- Mg2STe [P-6m2]: DFT (LDA) cell volume 85.66 Å³, number of formula units Z 1
- Pd5Cu [No. 123]: HISS cell volume 87.05 Å³, number of atoms in the cell 6
- Cu2NiTiO4 [No. 57]: r²SCAN+U cell volume 358.4 Å³, number of formula units Z 4
- Ga4Al4P3As5 [No. 8]: GFN1-xTB (tight binding) cell volume 717.7 Å³, number of formula units Z 2, volume per atom 22.43 Å³
- V2MnCoB4 [No. 25]: DFT-r2SCAN cell volume (8 atoms) 69.36 Å³
- MoSeTe [No. 164]: PET-OMAD-S+D3(BJ) (machine-learned potential) cell volume 124.4 Å³, number of atoms in the cell 6
- WOI4 [No. 87]: r²SCAN+rVV10 cell volume 370.4 Å³, number of atoms in the cell 12
- ordered Zn2Ge0.5Si0.5O4 [No. 82]: DFT-PBEsol cell volume 326.8 Å³, number of atoms in the cell 28, volume per atom 11.67 Å³
- Na2TiCrTe4 [No. 10]: DFT-HSE06 cell volume 216.0 Å³, number of formula units Z 1
- Mg3WPd12 [P4/mmm]: DFT-r2SCAN cell volume 242.3 Å³, number of atoms in the cell 16
- matlockite-type BaFCl [No. 129]: PET-OMat-S (machine-learned potential) cell volume 145.9 Å³, number of atoms in the cell 6
- MgRhBi [No. 63]: r²SCAN+rVV10 cell volume (Z = 4) 231.8 Å³